Simulation summary

Calculations on LaZrNO$_{2}$ (space group Pmma, orthorhombic) with MACE-MPA-0 (machine-learned potential) yield a unit cell volume (Z = 2) of 146.7 Å³.
Calculations on La$_{5}$Co$_{4}$HgGa$_{15}$ (space group I4mm, tetragonal) with PBE yield a unit cell volume (Z = 2) of 989.5 Å³ and a volume per atom of 19.79 Å³.
With PW91, we obtain for Sr$_{3}$Zn$_{6}$Sb$_{5}$As (space group P31m, trigonal) a unit cell volume (Z = 1) of 407.6 Å³.
With HSE06, we obtain for LiScBi$_{2}$O$_{6}$ (space group R3, rhombohedral) a unit cell volume (hexagonal axes, Z = 3) of 417.4 Å³.